Computed values

When HfTi<sub>2</sub>N [Cmmm] is calculated with PBEsol with spin–orbit coupling, the highest phonon energy ħω_max is 83 meV.
When Sc<sub>4</sub>Ir<sub>7</sub>Si<sub>6</sub> [Im-3m] is calculated with r2SCAN meta-GGA, the highest phonon energy ħω_max is 50 meV.
When B20 PtAl [P2<sub>1</sub>3] is calculated with PBEsol with spin–orbit coupling, the highest phonon energy ħω_max is 47 meV.